{"compound": "NbPdAl2", "space_group": "P4/mmm", "method": "r2SCAN", "real dielectric function ε1(633 nm)": 0.86, "dielectric loss factor ε″ at 633 nm wavelength": 22}
{"compound": "Pb3Hf2ZrO9", "space_group": "P3m1, no. 156", "method": "r2SCAN", "CBM effective mass [m0]": 0.36}
{"compound": "rutile SnO2", "system": "aluminum interstitial (Al_i)", "method": "r²SCAN with HSE06 band edges", "remark": "further charges may be stable", "triple donor level (3+/2+) above Ev [eV]": 2.62, "triple donor level (3+/2+) below Ec [eV]": 0.22, "double donor level (2+/+) below Ec [eV]": 0.10, "donor level (+/0) below Ec [eV]": 0.02}
{"compound": "LiIrSe2", "space_group": "P-3m1, no. 164", "method": "LDA", "remark": "doubtful", "mean electronic dielectric constant ε∞": 17.51, "static refractive index n(0) averaged over directions": 4.185}